Simulation summary

Q: What does HSE06 give for Al2(BO3)F3 in P321, #150?
A: The theoretical band gap is 8.9 eV.

Task: estimate the r²SCAN result for NaVO2 in P3m1, #156.
Answer: atomic volume 10 A^3/atom

Q: What does the RPA on the volume (on PBEsol's orbitals) give for Cs2Sr2BiAs in P4mm, #99?
A: The volume in the random-phase approximation is 44.66 A^3/atom.

Task: estimate the GGA-PBE result for WSiAs in P4/nmm, #129.
Answer: D(E) averaged from about 0.2 eV below to about 0.2 eV above EF 0.522 states/eV per atom